1. Mg4SSe3 in Pm: PET-MAD-S 1.6+D3(BJ) (machine-learned potential) cell volume 199.9 Å³, number of formula units Z 1
2. WMo2S14 in P312: HSE06+D3 conventional cell volume (Z = 3) 1165 Å³
3. SnSiC2 in P3m1: SevenNet-l3i5 (machine-learned potential) cell volume (8 atoms) 105.7 Å³, volume per atom 13.22 Å³
4. Zn2(N3)N in Pna21: DFT-r2SCAN unit cell volume (24 atoms) 301.7 Å³, volume per atom 12.57 Å³
5. PdSi in C2/m: DFT-PBEsol volume of the conventional unit cell (Z = 8) 239.2 Å³
6. Pb3S2I2 in C2/m: DFT-HSE06 conventional cell volume (14 atoms) 506.0 Å³
7. TaWB4 in P-6m2: DFT-PBE unit-cell volume 114.4 Å³, number of atoms in the cell 12
8. In3Ga2P4Sb in Cm: DFT-r2SCAN cell volume V 502.4 Å³, number of formula units Z 2, volume per atom 25.12 Å³
9. CaZnP in C2/m: DFT-HSE06 conventional cell volume (12 atoms) 257.2 Å³
10. Na4Ba3As4 in Immm: r2SCAN+rVV10 cell volume 605.7 Å³, number of formula units Z 2
11. PbBi2S4 in R-3m: DFT-r2SCAN unit cell volume (hexagonal axes, Z = 3) 568.9 Å³
12. Sr2TiTaO6 in I4/m: MACE-MPA-0 (machine-learned potential) cell volume (20 atoms) 257.1 Å³, volume per atom 12.86 Å³
13. In3GaNAs3 in R3m: DFT-r2SCAN unit-cell volume (hexagonal axes, 24 atoms) 579.4 Å³, volume per atom 24.14 Å³
14. NaLiSe in R-3m: DFT (LDA) volume of the unit cell (hexagonal axes, Z = 6) 348.8 Å³
15. rock-salt RbF in Fm-3m: AM05 unit cell volume (Z = 4) 185.0 Å³, volume per atom 23.12 Å³
16. ScIrCu6 in Fm-3m: r2SCAN+SOC cell volume V (Z = 4) 412.9 Å³